Computed values

We ran r²SCAN+rVV10 on Cd4MnTe5 (I-4) and found that its electron density of states mass is 0.16 m_e, its effective density of conduction states at 300 K is 1.6e+18 per cm³, its distance to the next conduction band of its spin is 0.60 eV, its hole mass is 0.86 m_e, its hole density of states mass is 2.2 m_e and its effective density of valence states at 300 K is 8.3e+19 per cm³.
When RbTlGeS<sub>3</sub> (C2/m) is calculated with r²SCAN+rVV10, the electron density of states mass is 1.7 m_e, the effective density of conduction states at 300 K is 5.4e+19 per cm³, the distance to the next conduction band is 0.88 eV, the hole mass is 1.2 m_e, the hole density of states mass is 2.6 m_e and the effective density of valence states at 300 K is 1.1e+20 per cm³.
We ran r²SCAN+rVV10 on C<sub>2</sub>H<sub>6</sub>Cd (P2<sub>1</sub>/c) and found that its electron density of states mass is 2.1 m_e, its effective density of conduction states at 300 K is 7.4e+19 per cm³, its distance to the next conduction band is 0.17 eV, its hole mass is 1.7 m_e, its hole density of states mass is 6.0 m_e and its effective density of valence states at 300 K is 3.7e+20 per cm³.
When Sr<sub>5</sub>P<sub>8</sub> (C2/m) is calculated with r²SCAN+rVV10, the electron density of states mass is 2.1 m_e, the effective density of conduction states at 300 K is 7.5e+19 per cm³, the distance to the next conduction band is 0.22 eV, the hole mass is 0.76 m_e, the hole density of states mass is 1.4 m_e and the effective density of valence states at 300 K is 4e+19 per cm³.
When C<sub>13</sub>H<sub>12</sub>O<sub>2</sub> (P-1) is calculated with r²SCAN+rVV10, the electron density of states mass is 3.7 m_e, the effective density of conduction states at 300 K is 1.8e+20 per cm³, the distance to the next conduction band is 0.35 eV, the hole mass is 1.8 m_e, the hole density of states mass is 2.4 m_e and the effective density of valence states at 300 K is 9.1e+19 per cm³.
We ran r²SCAN+U on Cu<sub>3</sub>TiO<sub>4</sub> (P2/m) and found that its electron density of states mass is 3.0 m_e, its effective density of conduction states at 300 K is 1.3e+20 per cm³, its distance to the next conduction band of its spin is 0.10 eV, its hole mass is 4.5 m_e, its hole density of states mass is 7.3 m_e and its effective density of valence states at 300 K is 5e+20 per cm³.
We ran r²SCAN+rVV10 on C<sub>8</sub>H<sub>8</sub>INO<sub>4</sub>S (P-1) and found that its electron density of states mass is 8.9 m_e, its effective density of conduction states at 300 K is 6.6e+20 per cm³, its distance to the next conduction band is 0.07 eV, its hole density of states mass is 18 m_e, its effective density of valence states at 300 K is 1.8e+21 per cm³ and its distance to the next valence band is 0.09 eV.
We ran r²SCAN+rVV10 on C<sub>13</sub>H<sub>13</sub>NO<sub>2</sub> (P2<sub>1</sub>) and found that its electron density of states mass is 2.9 m_e, its effective density of conduction states at 300 K is 1.3e+20 per cm³, its distance to the next conduction band is 0.04 eV, its hole mass is 4.3 m_e, its hole density of states mass is 3.9 m_e and its effective density of valence states at 300 K is 1.9e+20 per cm³.
We ran r²SCAN+rVV10 on Na<sub>2</sub>SrPuBr<sub>8</sub> (P2/m) and found that its electron density of states mass is 8.8 m_e, its effective density of conduction states at 300 K is 6.6e+20 per cm³, its distance to the next conduction band of its spin is 0.19 eV, its hole mass is 6.1 m_e, its hole density of states mass is 7.3 m_e and its effective density of valence states at 300 K is 5e+20 per cm³.
We ran r²SCAN on Li<sub>2</sub>SrTa<sub>2</sub>O<sub>7</sub> (I4/mmm) and found that its electron density of states mass is 1.2 m_e, its effective density of conduction states at 300 K is 3.2e+19 per cm³, its distance to the next conduction band is 0.10 eV, its hole mass is 2.5 m_e, its hole density of states mass is 3.6 m_e and its effective density of valence states at 300 K is 1.7e+20 per cm³.
We ran r²SCAN+rVV10 on Cu<sub>2</sub>MgBr<sub>4</sub> (I-42m) and found that its electron density of states mass is 0.28 m_e, its effective density of conduction states at 300 K is 3.7e+18 per cm³, its distance to the next conduction band is 1.69 eV, its hole mass is 2.8 m_e, its hole density of states mass is 4.6 m_e and its effective density of valence states at 300 K is 2.5e+20 per cm³.
When CaPtGeO<sub>6</sub> (P-31c) is calculated with r²SCAN, the electron density of states mass is 16 m_e, the effective density of conduction states at 300 K is 1.5e+21 per cm³, the distance to the next conduction band of its spin is 0.00 eV, the hole mass is 1.5 m_e, the hole density of states mass is 3.5 m_e and the effective density of valence states at 300 K is 1.7e+20 per cm³.
We ran r²SCAN on KGe<sub>3</sub>TaO<sub>9</sub> (P-6c2) and found that its electron density of states mass is 0.63 m_e, its effective density of conduction states at 300 K is 1.3e+19 per cm³, its distance to the next conduction band is 0.55 eV, its hole mass is 3.6 m_e, its hole density of states mass is 8.5 m_e and its effective density of valence states at 300 K is 6.2e+20 per cm³.
We ran r²SCAN on BiMnIn<sub>2</sub>S<sub>6</sub> (P-1) and found that its electron density of states mass is 2.4 m_e, its effective density of conduction states at 300 K is 9e+19 per cm³, its distance to the next conduction band of its spin is 0.00 eV, its hole mass is 2.3 m_e, its hole density of states mass is 3.3 m_e and its effective density of valence states at 300 K is 1.5e+20 per cm³.
We ran r²SCAN+U on MgCrAs<sub>2</sub>O<sub>7</sub> (P2<sub>1</sub>/c) and found that its electron density of states mass is 0.46 m_e, its effective density of conduction states at 300 K is 7.8e+18 per cm³, its distance to the next conduction band of its spin is 0.83 eV, its hole mass is 38 m_e, its hole density of states mass is 18 m_e and its effective density of valence states at 300 K is 1.8e+21 per cm³.
We ran r²SCAN on ThCu2P2 (P-3m1) and found that its electron density of states mass is 0.97 m_e, its effective density of conduction states at 300 K is 2.4e+19 per cm³, its distance to the next conduction band is 1.37 eV, its hole mass is 0.40 m_e, its hole density of states mass is 0.87 m_e and its effective density of valence states at 300 K is 2e+19 per cm³.
We ran r²SCAN on K<sub>2</sub>Tm(CO<sub>3</sub>)(PO<sub>4</sub>) (P2<sub>1</sub>/m) and found that its electron density of states mass is 0.59 m_e, its effective density of conduction states at 300 K is 1.1e+19 per cm³ and its distance to the next conduction band is 1.17 eV.
When La(OH)<sub>2</sub>Cl (Pnma) is calculated with r²SCAN, the electron density of states mass is 2.8 m_e, the effective density of conduction states at 300 K is 1.2e+20 per cm³, the distance to the next conduction band is 0.00 eV, the hole mass is 2.0 m_e, the hole density of states mass is 2.6 m_e and the effective density of valence states at 300 K is 1e+20 per cm³.
When NaAgSnCl6 (P-31c) is calculated with r²SCAN+rVV10, the electron density of states mass is 0.56 m_e, the effective density of conduction states at 300 K is 1e+19 per cm³, the distance to the next conduction band is 0.64 eV, the hole mass is 1.5 m_e, the hole density of states mass is 8.1 m_e and the effective density of valence states at 300 K is 5.8e+20 per cm³.
When Tl2Ni(SO4)2·6H2O (P21/c) is calculated with r²SCAN+U, the electron density of states mass is 3.5 m_e, the effective density of conduction states at 300 K is 1.6e+20 per cm³, the distance to the next conduction band of its spin is 0.00 eV, the distance to the conduction bottom of the other spin is 0.29 eV, the hole mass is 8.2 m_e and the hole density of states mass is 8.3 m_e.
When Bi3GaO6 (P21/c) is calculated with r²SCAN, the electron density of states mass is 2.9 m_e, the effective density of conduction states at 300 K is 1.2e+20 per cm³, the distance to the next conduction band is 0.00 eV, the hole mass is 3.0 m_e, the hole density of states mass is 9.7 m_e and the effective density of valence states at 300 K is 7.6e+20 per cm³.
We ran r²SCAN+U+rVV10 on C<sub>2</sub>H<sub>18</sub>CoN<sub>2</sub>O<sub>12</sub>S<sub>2</sub> (P-1) and found that its electron density of states mass is 20 m_e, its effective density of conduction states at 300 K is 2.3e+21 per cm³, its distance to the next conduction band of its spin is 1.04 eV, its distance to the conduction bottom of the other spin is 1.35 eV, its hole mass is 22 m_e and its hole density of states mass is 10 m_e.
When K<sub>2</sub>HgSn (Cmcm) is calculated with r²SCAN, the electron density of states mass is 0.78 m_e, the effective density of conduction states at 300 K is 1.7e+19 per cm³, the distance to the next conduction band is 0.66 eV, the hole mass is 0.66 m_e, the hole density of states mass is 0.75 m_e and the effective density of valence states at 300 K is 1.6e+19 per cm³.
When MgFe<sub>2</sub>(PO<sub>4</sub>)<sub>2</sub> (P1) is calculated with r²SCAN+U, the electron density of states mass is 12 m_e, the effective density of conduction states at 300 K is 1.1e+21 per cm³, the distance to the next conduction band of its spin is 0.40 eV, the hole density of states mass is 36 m_e, the effective density of valence states at 300 K is 5.5e+21 per cm³ and the distance to the next valence band of its spin is 0.56 eV.